Simulation summary

RbAmS₂ [R3̄m, no. 166]; r2SCAN+rVV10; formation energy: -1.9 eV/atom
tantalum(IV) telluride [Pnma, no. 62]; r2SCAN+rVV10; formation energy: -0.4 eV/atom
TaW₂N₃ [P4/mmm, no. 123]; MS1; formation energy: -0.4 eV/atom
Sr3SbO [Pm-3m]; r2SCAN+rVV10; formation energy: -1.8 eV/atom
V₅Sn [Cmmm, no. 65]; PBEsol; formation energy: -0.1 eV/atom
LaCu₄Ga [Cmmm, no. 65]; r2SCAN+SOC; formation energy: -0.3 eV/atom
Zr4CoGa [P4/mcc]; N12 (remark: doubtful: it includes the strain energy of another functional's geometry); formation energy: -0.4 eV/atom
SrAg2In5 [Immm]; r2SCAN; formation energy: -0.3 eV/atom
SrGa4O7 [C2/c]; r2SCAN; formation energy: -2.3 eV/atom
Mg₃Ga₂O₆ [Pmma, no. 51]; r2SCAN; formation energy: -2.6 eV/atom
Cu6IrO8Cl [Fm-3m]; r2SCAN+U; formation energy: -0.8 eV/atom
NaNbO2 [P63/mmc]; r2SCAN; formation energy: -2.5 eV/atom
Hf₂Cu₂Al₃ [Cmcm, no. 63]; r2SCAN; formation energy: -0.3 eV/atom
TaTi₃Bi₂P₂ [P3m1, no. 156]; RPA@r2SCAN; formation energy: -0.7 eV/atom
AuCrO₂ [R3̄m, no. 166]; RPA@r2SCAN (remark: not the ground state); formation energy: -1.5 eV/atom
Co₃(P₂O₇)₂ [P2₁/c, no. 14]; r2SCAN+U; formation energy: -2.0 eV/atom
Ni₃Ga₂SbO₈ [R3̄m, no. 166]; r2SCAN; formation energy: -1.5 eV/atom
Cs₃Ta₅O₁₄ [P31m, no. 157]; r2SCAN; formation energy: -2.9 eV/atom
Mg₂AlIn₃Se₈ [R3̄m, no. 166]; r2SCAN; formation energy: -1.0 eV/atom
pyrite-type osmium diselenide; r2SCAN-L; formation energy: -0.2 eV/atom [expt.: formation enthalpy -28.7 kcal/mol (298 K)]
La₃As₂S [Immm, no. 71]; r2SCAN+rVV10; formation energy: -2.1 eV/atom
Cs₂Cd₂Se₂S [C2/m, no. 12]; r2SCAN+rVV10; formation energy: -1.1 eV/atom
eta-Ti₃Cu₃O; r2SCAN; formation energy: -0.9 eV/atom
VTaCSe2 [P3m1]; RPA@r2SCAN; formation energy: -0.8 eV/atom